First-principles data

2H-AlN, under +3.38% shear between [0001] and [11-20]
functional: r²SCAN
mean nearest-neighbor separation: 1.882 Å
shortest N–neighbor distance in the first coordination shell: 1.882 Å
longest center-to-vertex distance in the N coordination polyhedron: 1.900 Å

GaIr₃Sc₂(10-10) surface [P-3m1, trigonal], t_film = 11.5 Å
functional: r²SCAN
mean nearest-neighbor separation: 2.611 Å
slab thickness between the outermost nuclei: 10.42 Å
minimum interatomic distance: 2.486 Å

Ni₃Ti₇(10-10) surface [P6₃mc, hexagonal], t_film = 13.5 Å
functional: r²SCAN
mean nearest-neighbor separation: 2.414 Å
slab thickness between the outermost nuclei: 12.65 Å
minimum interatomic distance: 2.313 Å